DFT results

CrCo2Ni (P4/mmm, #123) was studied in r²SCAN, where its resistivity times mean free path along worst axis equals 10.0 ×10⁻¹⁶ Ω m² and its spin polarisation of current equals 55 %.
Within HSE06+SOC, Ga0.8125Al0.1875N/In0.1875Al0.4375Ga0.375N, (0001) orientation, at the in-plane lattice constant of Ga0.8125Al0.1875N (remark: this method failed a lab check: barrier for holes) is found to have a hole barrier from the first layer into the second of -0.0774 eV.
Within r2SCAN+rVV10, Cs2PbGeBr6 (Fm-3m, #225) is found to have a distance to the next valence band of 2.02 eV.
Within r²SCAN, TaCoNi4 (P6/mmm) is found to have a volume of 11.5 Å³ per atom.